DFT results

Formula & Symmetry & System & Method & Remark & Result \\
\hline
La2SnO2S3 & Pnma & electron transport & r²SCAN with spin–orbit coupling & - & absolute Seebeck coefficient S(T = 600 K) at doping level N = 1e+18 cm⁻³ -523 μV/K; absolute Seebeck coefficient S(T = 600 K) at doping level N = 1e+19 cm⁻³ -327 μV/K; absolute Seebeck coefficient S(T = 600 K) at doping level N = 1e+20 cm⁻³ -156 μV/K; absolute Seebeck coefficient S(T = 600 K) at doping level N = 1e+21 cm⁻³ -94 μV/K \\
AlNbO4(001) with a DyCl3(001) overlayer & - & - & r²SCAN+rVV10 & - & interface separation energy 0.27 J/m²; shortest nearest-neighbor distance across the interface 2.82 Å; interface dipole potential -0.65 eV \\
ScAlN2(010) [wurtzite (10-10)] with a HfO2(010) [Pbca] overlayer, coincidence cell 2 & - & - & r²SCAN+rVV10 & - & interface separation energy 2.01 J/m²; shortest nearest-neighbor distance across the interface 1.96 Å; interface dipole potential 2.54 eV \\
La3Pd4Ag2 & C2/m & - & r2SCAN & - & volume-normalized absorption cross section of a small nanosphere in water (400–700 nm) 17 μm²/μm³; volume-normalized absorption cross section of a small nanosphere in water (700–1350 nm) 6.7 μm²/μm³ \\
Y2Fe5B4 & Fmmm & - & r2SCAN & - & ε2^inter(3 eV) 13; ε2^inter(5 eV) 8.6 \\
K2LiPt2O6 & C2/m & - & r2SCAN & - & magnetic moment per atom 0.09 μB per atom \\
TiMn2Pd8 & C2/m & - & r2SCAN & - & shear modulus of elasticity 61.6 GPa; Young modulus 165 GPa; Poisson's ratio ν 0.34; density 10.2 g/cm3; bulk modulus under hydrostatic loading 167 GPa; universal anisotropy 1.1 \\
CsC6 & P63/mmc & - & r2SCAN & - & bare conduction-electron plasma energy Ep 4.85 eV; minimum unscreened plasma energy over polarizations 2.22 eV; energy of the lowest-lying plasmon 2.60 eV; width of the transparency window above the plasmon 0.36 eV; localized surface plasmon resonance quality factor −ε1/ε2 at 633 nm 4.5; solar absorptance αs (opaque) 43 % \\
Sr8CuAg2 & Cm & - & r2SCAN & - & Sr–Ag nearest-neighbor distance 3.19 Å; Sr–Cu nearest-neighbor distance 3.24 Å \\
Cu2CdSiTeS3 & Cm & - & r2SCAN & - & density 4.83 g/cm3; energy relative to competing phases 58 meV atom⁻¹; cohesion energy 3.58 eV atom⁻¹ \\
Hf3BN2 & Immm & - & r2SCAN & - & Fermi-level DOS including spin-orbit effects 0.21 per eV per atom; spin-orbit-corrected cohesive energy E_coh 7.21 eV atom⁻¹ \\
KMnF4·H2O (101) & C2/c & K-terminated, with FH beneath, from the bulk band edges & HSE06 & - & surface electron affinity (EA) 3.41 eV \\
MgInGa4 & Immm & - & r2SCAN & - & ε2^inter(0.5 eV) 61; ε2^inter(0.75 eV) 64; ε2^inter(1 eV) 55; ε2^inter(1.25 eV) 52; ε2^inter(1.5 eV) 44; ε2^inter(2 eV) 33 \\
SrZn6 & P4/mmm & - & PET-OMat-S (machine-learned potential) & - & cell volume per atom 20.6 Å3/atom \\
GaAl3N4 & Pmn21 & - & r2SCAN & - & me* (DOS) 0.30 mₑ; effective density of states at the conduction band edge at 300 K 4.1e+18 cm^-3; energy separation between the two lowest conduction bands 1.82 eV; effective hole mass 1.1 mₑ; valence band DOS mass 1.7 mₑ; effective DOS Nv (T = 300 K) 5.7e+19 cm^-3 \\
Ta6O & C2/m & - & r2SCAN & - & DOS at EF 0.52 per eV per atom \\
Pb2TeO6 & P-31c & - & r2SCAN & - & number of electrons in occupied 5p states per Te atom 1.3; centroid of the occupied Te 5p PDOS (E_VBM = 0) -5.57 eV; number of electrons in occupied 2p states per O atom 4.9; centroid of the occupied O 2p PDOS (E_VBM = 0) -2.86 eV \\
PbCd3S4 & Cm & under biaxial strain of +1% in the (100) plane & PBEsol & - & cell volume per atom 25.5 Å3/atom \\
YMg2Zn9 & R-3m & - & r2SCAN & - & DOS at EF 0.34 per eV per atom \\
ScZrS (100) & P4/nmm & slab thickness = 5.4 Å & HSE06 & doubtful: it includes the strain energy of another functional's geometry & E_surf 1.34 J/m² \\
PdInF6 & P-1 & - & r2SCAN & - & second-order elastic constant C24 -17.0 GPa; second-order elastic constant C25 2.0 GPa; second-order elastic constant C26 0.0 GPa; second-order elastic constant C34 -4.8 GPa; second-order elastic constant C35 3.0 GPa; second-order elastic constant C36 -2.0 GPa \\
Fr4FeSbCl12 & P4/mmm & - & r²SCAN+U+rVV10 & - & formation energy relative to the convex hull 0.0 meV atom⁻¹; density 4.45 g/cm3; formation energy per atom including spin-orbit coupling -1.606 eV atom⁻¹ \\
Ag2GaBSSe3 & P1 & - & r2SCAN & - & maximum first-shell bond length around silver 2.772 Å \\
MoTe2 (molybdenum ditelluride) & P-6m2 & - & r2SCAN & signs depend on the cell's orientation & SHG coefficient d22 18.5 pm/V \\
Li2ScNpF8 & C2 & - & r2SCAN & - & me* (DOS) 6.4 mₑ; effective density of states at the conduction band edge at 300 K 4e+20 cm^-3; ΔE to next CB (same spin) 0.27 eV; ΔE from CBM to opposite-spin CBM 0.08 eV; valence band DOS mass 41 mₑ; effective DOS Nv (T = 300 K) 6.6e+21 cm^-3 \\
Bi2O(SO4)2 & P-1 & - & HSE06 & - & calculated smallest direct band-gap energy Eg,dir 5.20 eV; calculated energy gap including spin-orbit interaction 4.34 eV; calculated minimum direct band gap with spin-orbit coupling 4.34 eV \\
TlLaSiSe4 & P21 & - & r²SCAN+rVV10 & - & electron effective mass m* 0.83 mₑ \\
columbite-type nickel metavanadate (110) & - & VO-terminated, with O beneath, from the bulk band edges & r²SCAN+U & - & VBM depth below vacuum 8.42 eV \\
SrNbVO6 (10-10) & P3 & terminated by a half-occupied layer of SrO2, with Nb beneath and, on the other side, terminated by a half-occupied layer of SrO2, with V beneath & r2SCAN & - & mean specific surface energy 0.74 J/m²; E_CBM − ESS (lowest unoccupied surface state) 0.22 eV; average tensile surface stress (τ11 + τ22)/2 -0.9 N/m \\
Na4Au2AsP & Amm2 & - & r²SCAN shifted to the HSE06 gap & - & calculated onset–gap separation (E_onset − E_gap) 0.28 eV; photon energy at which the direct absorption coefficient reaches 10 μm⁻¹ 1.29 eV; ideal solar conversion efficiency of a 0.5 micron thick PV cell without phonon-assisted absorption 22.2 % \\
TlP4N7 & Pmn21 & - & r²SCAN shifted to the HSE06 gap & - & RI at 589 nm (along a) 2.21; index of refraction for b-polarized light (589 nm) 2.17; real part of the refractive index for E ∥ c at 589 nm 2.16 \\
HgGa2S2Se2 & C2 & - & r2SCAN & - & ε(0) 12.0 \\